Simulation summary

revPBE run on RhAl [P-6m2] finished: cell volume V = 29.06 Å³, number of atoms in the cell = 2, volume per atom = 14.53 Å³
DFT (PBE) run on trigonal PdAu₆AgIn₂ [P3m1] finished: cell volume V = 206.8 Å³, number of atoms in the cell = 10, volume per atom = 20.68 Å³
MACE-MPA-0 (machine-learned potential) run on tetragonal La₂ScInO₆ [P4/mmm] finished: cell volume V = 140.2 Å³, number of atoms in the cell = 10, volume per atom = 14.02 Å³
SevenNet-0 (machine-learned potential) run on monoclinic IrCu₂ [C2/m] finished: cell volume V = 155.0 Å³, number of atoms in the cell = 12
DFT (LDA) run on trigonal Hg₃Zn₃Se₅Te [P3m1] finished: cell volume V (Z = 1) = 306.4 Å³, volume per atom = 25.53 Å³
HSE06+D3(BJ) run on monoclinic In₂Ga₂TeS₅ [Cm] finished: cell volume V (20 atoms) = 460.4 Å³
PET-OMAD-S+D3(BJ) (machine-learned potential) run on trigonal Ga₂SeS [P-3m1] finished: cell volume V (8 atoms) = 172.4 Å³
DFT (r2SCAN) run on orthorhombic BaCuSe₂ [Cmce] finished: cell volume V (32 atoms) = 788.2 Å³
DFT (r2SCAN) run on hexagonal Tm₅NiPb₃ [P6₃/mcm] finished: cell volume V (Z = 2) = 459.7 Å³
DFT (r2SCAN) run on orthorhombic Mg₃Rh₂B₁₀ [Cmmm] finished: cell volume V (Z = 2) = 286.5 Å³
SevenNet-0 (machine-learned potential) run on monoclinic V₃NiIr₂ [C2/m] (remark: doubtful: it relaxed to a cell whose proportions differ from the given one's by over 8%) finished: cell volume V = 158.2 Å³, number of atoms in the cell = 12
hybrid DFT (HSE06) run on SrIn2SnO6 [R3] finished: cell volume V (hexagonal axes) = 405.4 Å³, number of formula units Z = 3
rSCAN run on hexagonal AgAl₂B₆ [P6/mmm] finished: cell volume V = 81.94 Å³, number of formula units Z = 1, volume per atom = 9.104 Å³
DFT (PBEsol) run on hexagonal Ga₂C [P6₃/mmc] finished: cell volume V (6 atoms) = 81.40 Å³
rev-vdW-DF2 run on Sr2InTaO6 [Fm-3m] finished: cell volume V = 554.8 Å³, number of formula units Z = 4, volume per atom = 13.87 Å³
DFT (r2SCAN) run on tetragonal AlGaSb₂ [P-4m2] finished: cell volume V = 116.9 Å³, number of formula units Z = 1
DFT (PBEsol) run on tetragonal Y₂SeO₆ [I-42m] finished: cell volume V = 238.7 Å³, number of formula units Z = 2
PET-OMat-S (machine-learned potential) run on ScCu4Al [F-43m] finished: cell volume V (Z = 4) = 335.1 Å³, volume per atom = 13.96 Å³
PBE+D3(BJ) run on monoclinic Zr₂S₂SeTe [Pm] finished: cell volume V = 291.4 Å³, number of atoms in the cell = 12
DFT (r2SCAN) run on orthorhombic Ba₃Mo₂O₅N₂ [Imm2] finished: cell volume V = 354.0 Å³, number of formula units Z = 2
DFT (r2SCAN) run on MgIn(CN2)N [R3m] finished: cell volume V (hexagonal axes) = 209.7 Å³, number of atoms in the cell = 18
r²SCAN+rVV10 run on hexagonal Na₃Sr₃Sb₂P [P-62m] finished: cell volume V (9 atoms) = 265.4 Å³
DFT (r2SCAN) run on monoclinic Y₄HfZr₃Sb₄ [C2/m] finished: cell volume V = 607.3 Å³, number of formula units Z = 2
DFT (PBEsol) run on CaSn4Se3S2 [Cm] finished: cell volume V = 505.4 Å³, number of formula units Z = 2